Within PET-MAD-S 1.6 (machine-learned potential), Al3Sb2As [Cmcm] is found to have a volume of the unit cell of 520.9 Å³ and a number of atoms in the cell of 24.
In6Al2O [Fm-3m] was studied in DFT (PBEsol), where its volume of the unit cell (36 atoms) equals 799.1 Å³.
Within vdW-DF2, Li2WO3(TeO3) [P21/c] is found to have a volume of the unit cell (40 atoms) of 525.2 Å³ and a volume per atom of 13.13 Å³.
NbMoN2 [Imm2] was studied in DFT (PBEsol), where its volume of the unit cell equals 82.08 Å³ and its number of atoms in the cell equals 8.